Compound; Space group; System; Method; Remark; Formation energy [eV]
TaW8; I4/mmm; neutral W vacancy (next to 2 Ta and 6 W), 27-atom cell, Ta-rich; optPBE-vdW; doubtful: it includes the strain energy of another functional's geometry; 3.3
ZrMo3C2N2; C2/m, monoclinic; neutral C_N defect, relative to the pure elements, supercell of 32 atoms; DFT (r2SCAN); -; 1.8
Cd7ZnSe5Te3; P3m1, trigonal; neutral Va_Cd defect (site 5 of 7), relative to the pure elements, supercell of 48 atoms; DFT (r2SCAN); -; 3.3
SnGeSi2Se8; C2; neutral Se vacancy (site 3 of 4), 48-atom cell, from the pure elements; DFT (r2SCAN); -; 1.7
Zr2CuSi4; Cmcm, orthorhombic; neutral Va_Cu defect, Cu-rich; DFT (r2SCAN); -; 1.4
In2AlAs3; P-3m1; neutral As vacancy (next to 6 In), 24-atom cell, from the pure elements; SevenNet-0 (machine-learned potential); -; 0.4
La3SO3; R-3, rhombohedral; neutral Cu_i defect, relative to the pure elements, supercell of 28 atoms; OFR2; doubtful: it includes the strain energy of another functional's geometry; 0.6
V2Al3; C2/m, monoclinic; neutral Va_Al defect (14-fold site), vanadium-rich, 30 atoms/cell; DFT (LDA); doubtful: it includes the strain energy of another functional's geometry; 2.5
Cd2Zn2Se3Te; Pm, monoclinic; neutral Te_i defect, relative to the pure elements, supercell of 32 atoms; optB88-vdW; doubtful: it includes the strain energy of another functional's geometry; 2.3
LaPSe; Pnma, orthorhombic; neutral Va_Se defect, relative to the pure elements, supercell of 24 atoms; DFT (r2SCAN); -; 3.0
Zr6CN; P-31c, trigonal; neutral Va_N defect, relative to the pure elements, supercell of 32 atoms; r2SCAN-L; doubtful: it includes the strain energy of another functional's geometry; 4.1
Hf3S4Se2; P31m, trigonal; neutral Va_S defect (site 1 of 2), relative to the pure elements, supercell of 27 atoms; PET-OMAD-S+D3(BJ) (machine-learned potential); -; 3.8